DFT results

Calculations on TiHfZnMgN4 (P2/m) with RPA@r2SCAN (remark: doubtful: the cell and its end members may not have kept one structure) yield an alloy formation enthalpy from the P2/m parent compounds Mg2HfTiN4 and Zn2HfTiN4 of -7.553 meV per atom.
Calculations on a sheet of CaBi2O4 (R-3m) (2 layers) with r2SCAN+rVV10 yield a cleavage energy E_cl of 0.28 J m-2.